{"formula": "Cu2HgS3SiTe", "sg": "Cm", "case": "electrons", "xc": "r2SCAN with spin–orbit coupling", "remark": "The undoped crystal's own electrons and holes change the coefficient by 10 μV/K or more up to 10¹⁸ per cm³ at 600 K and up to 10¹⁹ at 900 K, and the second set's often at heavier doping and lower temperature too. Those values hang on the gap, and on giving electrons and holes the same relaxation time. r2SCAN usually makes a gap too narrow. HSE06 gives these bands a gap of 1.21 eV", "Seebeck coefficient at 300 K and a carrier concentration of 1e+18 cm⁻³ [μV/K]": -332, "Seebeck coefficient at 300 K and a carrier concentration of 1e+19 cm⁻³ [μV/K]": -168, "Seebeck coefficient at 300 K and a carrier concentration of 1e+20 cm⁻³ [μV/K]": -59}
{"formula": "Cd0.625Zn0.375Se/MgSe, (001) orientation, at the in-plane lattice constant of InP", "xc": "HSE06 with spin–orbit coupling", "electron barrier from the first layer into the second layer [eV]": 1.04, "hole barrier from the first layer into the second layer [eV]": 0.863, "theoretical energy gap of the first layer [eV]": 1.62, "theoretical energy gap of the second layer [eV]": 3.52}